Task: estimate the PBE+D3(BJ) result for tetragonal germanium disulfide (I-42d).
Answer: cell volume (Z = 4) 277.3 Å³

Task: estimate the PBEsol result for InN (F-43m).
Answer: unit cell volume 123.5 Å³ and number of formula units Z 4